First-principles data

wurtzite magnesium sulfide
functional: DFT (LDA)
unit cell volume (Z = 2): 87.43 Å³

CoHfYGe2 (I-4m2, #119)
functional: DFT-PBEsol
unit cell volume (Z = 2): 181.1 Å³
volume per atom: 18.11 Å³

ZnCd2SSe2 (Cmc21, #36)
functional: r2SCAN+D4
unit cell volume: 602.9 Å³
number of formula units Z: 4

15R-silicon carbide
functional: PBE+D3(BJ)
unit cell volume (hexagonal axes): 307.5 Å³
number of formula units Z: 15

Pt4Cu3Al (C2/m)
functional: DFT-PBEsol
remark: doubtful: it relaxed to a cell whose proportions differ from the given one's by over 8%
unit cell volume: 214.6 Å³
number of formula units Z: 2

SnV6Sb (Pm-3, #200)
functional: hybrid DFT (HSE06)
unit cell volume (Z = 1): 117.1 Å³

Al2CuSiTe6 (R-3m, #166)
functional: r2SCAN+rVV10
unit cell volume (hexagonal axes, Z = 3): 775.8 Å³
volume per atom: 25.86 Å³

AlZr4C3 (P63/mmc, #194)
functional: DFT (r2SCAN)
unit cell volume: 244.5 Å³
number of atoms in the cell: 16
volume per atom: 15.28 Å³

RuFeLa2Si2 (P-4m2, #115)
functional: DFT (r2SCAN)
unit cell volume: 125.1 Å³
number of atoms in the cell: 6
volume per atom: 20.85 Å³

SnZnCu2O4 (C2/m, #12)
functional: DFT-PBEsol
unit cell volume (16 atoms): 198.4 Å³
volume per atom: 12.40 Å³

Zn2HfGeO6 (R3)
functional: DFT-PBE
unit cell volume (hexagonal axes): 326.9 Å³
number of atoms in the cell: 30
volume per atom: 10.90 Å³

Mn6Ta7B2C6 (P6/m, #175)
functional: DFT-PBE
unit cell volume: 237.1 Å³
number of formula units Z: 1

NbU2 (P6/mmm, #191)
functional: DFT-PBEsol
unit cell volume (3 atoms): 55.37 Å³

Sn3Ni4Sb (C2/c, #15)
functional: DFT (r2SCAN)
unit cell volume (Z = 4): 544.0 Å³

PbGeTeO6 (P312)
functional: DFT (r2SCAN)
unit cell volume (9 atoms): 123.5 Å³

Lu3S2 (R-3m)
functional: DFT (r2SCAN)
unit cell volume (hexagonal axes): 329.8 Å³
number of atoms in the cell: 15

Pb3MgS4 (P4/mmm)
functional: hybrid DFT (HSE06)
unit cell volume (Z = 1): 198.1 Å³

TiRuCu4 (F-43m)
functional: r2SCAN-L
unit cell volume: 305.0 Å³
number of formula units Z: 4

Mn2SrBa3O6 (C2, #5)
functional: DFT-PBEsol
unit cell volume: 386.2 Å³
number of atoms in the cell: 24

manganese phosphorus triselenide (R-3, #148)
functional: r2SCAN+rVV10
unit cell volume (hexagonal axes): 701.7 Å³
number of atoms in the cell: 30
volume per atom: 23.39 Å³

Ca3SiO (Imma, #74)
functional: DFT-PBEsol
unit cell volume (20 atoms): 406.5 Å³

SrLiF3 (Pnma, #62)
functional: r2SCAN+rVV10
unit cell volume (20 atoms): 228.2 Å³

germanium-IV
functional: PET-OMat-S (machine-learned potential)
unit cell volume: 348.8 Å³
number of atoms in the cell: 16

CdMgSi (F-43m, #216)
functional: DFT (r2SCAN)
unit cell volume (12 atoms): 255.2 Å³
volume per atom: 21.27 Å³

Zn3Se2Te (I-4m2, #119)
functional: DFT-PBEsol
unit cell volume: 290.3 Å³
number of atoms in the cell: 12

chalcopyrite MgSiN2 (I-42d)
functional: DFT-PBE
unit cell volume (Z = 4): 172.7 Å³

Nb2SrO5 (R3m, #160)
functional: DFT (r2SCAN)
unit cell volume (hexagonal axes): 1205 Å³
number of atoms in the cell: 96

InCu3Pd4 (I4/mmm, #139)
functional: DFT (r2SCAN)
unit cell volume: 227.2 Å³
number of formula units Z: 2

TaCr11Ca12O48 (C222, #21)
functional: r2SCAN+U
unit cell volume (Z = 2): 1986 Å³

ReSSe (R3m, #160)
functional: optB88-vdW
unit cell volume (hexagonal axes, Z = 3): 174.4 Å³
volume per atom: 19.38 Å³

TaLaBa2O6 (P4/mmm, #123)
functional: DFT-PBE
unit cell volume: 170.1 Å³
number of formula units Z: 1

ScCdRbTe3 (Cmcm, #63)
functional: DFT-PBEsol
unit cell volume (24 atoms): 784.8 Å³